r²SCAN and r²SCAN+rVV10 run on GePdSe3 (C2/m, no. 12) finished: electronic part of the relative permittivity (ε_el) = 9.13, ionic dielectric constant ε_ion = 0.97, optical index n = 3.02, double refraction = 0.711, electronic zero-frequency reflectivity R(0) = 0.253, high-frequency polarizability α_∞ = 21.3 Å³ per formula unit
DFT (r2SCAN) run on CuN2O6 (Pmn2_1, no. 31) finished: energy above hull (E_hull) = 0.0 meV atom⁻¹, cohesive energy (E_coh) = 3.76 eV/atom, mass density = 2.64 g/cm³
TASK run on MgO6WZn2 (R3, no. 146), neutral vacancy on the W sublattice, 40-atom cell finished: net spin magnetisation per cell = 5.995 μ_B, maximum local spin moment = 0.754 μ_B
r²SCAN+rVV10 run on double perovskite Bi2MnNiO6 (P2_1/c, no. 14) finished: mass density = 9.17 g/cm³, energy relative to competing phases = 9 meV atom⁻¹, cohesive energy (E_coh) = 4.62 eV/atom
DFT (r2SCAN) run on Co2Ni5Pt5 (C2/m, no. 12) finished: μ_0M = 0.77 T, spin polarization at the Fermi level = -66 %
PET-OMat-S (machine-learned potential) run on IrMgMnZr (F-43m, no. 216) finished: lowest optical phonon frequency at Γ (imaginary shown as negative) = 112.1 cm-1
DFT (r2SCAN) run on Ba2NiO6Re (Fm-3m, no. 225) finished: energy above hull (E_hull) = 31 meV atom⁻¹, cohesive energy (E_coh) = 5.64 eV/atom, mass density = 7.85 g/cm³, heat of formation with spin-orbit effects included = -2.312 eV/atom
r²SCAN+rVV10 run on Pnma Sb2S3(100) on F-43m AlSb(110) finished: work of separation W_sep = 0.469 J/m2, shortest interatomic distance across the interface = 2.31 Å, interface dipole potential = -0.135 eV
r²SCAN+U run on F8LiPbW (I-4, no. 82) finished: total magnetic moment per atom = 0.09 μ_B/atom
DFT (r2SCAN) run on CuGaPdSr (R3m, no. 160) finished: L* = 81, CIELAB red-green coordinate a* = 8, CIE b* = 10, C* = 13
DFT-PBEsol run on Ag2Al2CoCuTi2 (P-4m2, no. 115) finished: mass density = 7.031 g/cm³, average nearest-neighbour interatomic distance = 2.636 Å, lattice parameter a = 4.331 Å, lattice parameter c = 6.143 Å, mean Ag-site bond distance (CN = 8) = 2.655 Å
DFT (r2SCAN) run on Ca4CuIn3 (P4/mmm, no. 123) finished: Re(ε) at 633 nm = -7.9, imaginary part of the dielectric function at 633 nm = 9.0
DFT (r2SCAN) run on OSSrZn (Cmc2_1, no. 36) (remark: signs depend on the cell's orientation) finished: electro-optical coefficient r33 = -1.42 pm/V, electro-optical coefficient r23 = -0.90 pm/V, electro-optical coefficient r51 = 0.70 pm/V, electro-optical coefficient r13 = 0.39 pm/V, electro-optical coefficient r42 = -0.26 pm/V
DFT (r2SCAN) run on Nb2Ir2InSb (I-42d) finished: Nb phonon band center = 194 cm-1, Ir phonon band center = 140 cm-1, In phonon band center = 154 cm-1, Sb phonon band center = 166 cm-1
DFT (r2SCAN) run on Bi2PTi4 (I4/mcm, no. 140) finished: average Bader charge of Ti = 1.04 e, average Bader charge of Bi = -1.17 e, average Bader charge of P = -1.82 e
DFT (r2SCAN) run on GaHfO5Sc (Cmc2_1, no. 36) finished: calculated band gap = 4.56 eV
DFT-PBEsol run on NbSc2Zn (P4/mmm, no. 123) finished: formation energy per atom = -0.10 eV/atom
DFT (r2SCAN) run on hexagonal CrSi2 finished: mass density = 5.172 g/cm³, average nearest-neighbour interatomic distance = 2.452 Å, lattice parameter a = 4.365 Å, lattice parameter c = 6.314 Å, mean Cr-site bond distance (CN = 10) = 2.494 Å [experiment: density 4910 kg/m³ (C40), a = 4.428, c = 6.369 Å (hexagonal C40)]
DFT (r2SCAN) run on CrIr2Rh6 (C2/m, no. 12) finished: density of states at the Fermi level = 1.07 per eV per atom
DFT (r2SCAN) run on NbIr3In2 (P4/mmm) finished: L* = 79, CIELAB red-green coordinate a* = -1, CIE b* = 5, C* = 5
hybrid DFT (HSE06) run on CGe3Si3Zr (Amm2, no. 38) finished: lowest optical phonon frequency at Γ (imaginary shown as negative) = -100.4 cm-1
r²SCAN+rVV10 run on HS2Sb (Pnma, no. 62) finished: 5s orbital population per Sb atom (occupied states) = 1.9, Sb 5s-band center vs. VBM (occupied states) = -7.81 eV, 5p orbital population per Sb atom (occupied states) = 2.3, 1s orbital population per H atom (occupied states) = 0.5, H 1s-band center vs. VBM (occupied states) = -5.29 eV, 3p orbital population per S atom (occupied states) = 4.6
TM run on GeSe (P6_3mc, no. 186) (remark: doubtful: it includes the strain energy of another functional's geometry) finished: formation energy per atom = 0.00 eV/atom [experiment: GeSe (Pnma): formation enthalpy -50.3 kJ/mol (298.15 K)]
r²SCAN with HSE06 band edges run on double perovskite La2MgO6Ti, Zr atom occupying a La lattice site (remark: further charges may be stable) finished: N_unpaired (q = +1) = 0.00, N_unpaired (q = 0) = 1
DFT (r2SCAN) run on Ru2Ti3W (P4/mmm, no. 123), (1 1 0) facet, 8.7 Å film finished: average nearest-neighbour interatomic distance = 2.603 Å, slab thickness between the outermost nuclei = 6.514 Å, min. internuclear distance = 2.531 Å
CHGNet 0.3.0 (machine-learned potential) run on gamma-As2Rh2Sr finished: lowest optical phonon frequency at Γ (imaginary shown as negative) = 62.97 cm-1
r²SCAN+rVV10 run on BiSn2Sr (P4/mmm, no. 123) finished: volume-normalized absorption cross section of a small nanosphere in water (400–700 nm) = 13 μm²/μm³, volume-normalized absorption cross section of a small nanosphere in water (700–1350 nm) = 2.2 μm²/μm³
DFT (r2SCAN) run on Ag2BaSn2 (I4/mmm, no. 139) finished: elastic compliance sum S11 + S12 at 0 K = 12.9 1/TPa, S13 at 0 K = -6.23 1/TPa, S33 at 0 K = 18.0 1/TPa
DFT (r2SCAN) run on BaPd6Ga12 (R-3m) finished: ħω_p (intraband, unscreened) = 2.78 eV, lowest principal unscreened plasma frequency = 2.68 eV, energy of the lowest-lying plasmon = 13.37 eV, −ε′/ε″ (633 nm) = 0.29, fraction of incident sunlight absorbed by an opaque specimen = 35 %, T_vis of a 10 nm film = 17 %
DFT (r2SCAN) run on FeP4 (C2221), at 300 K finished: 50% thermal conductivity accumulation frequency = 144 cm-1, 90% thermal conductivity accumulation frequency = 254 cm-1
DFT (r2SCAN) run on Al3HfPt4 (R-3m, no. 166) finished: formation energy per atom = -1.06 eV/atom
DFT (r2SCAN) run on BiNbPd (I4/mmm, no. 139) finished: spectral position of the reflectivity minimum = 420 nm, dip reflectance = 47 %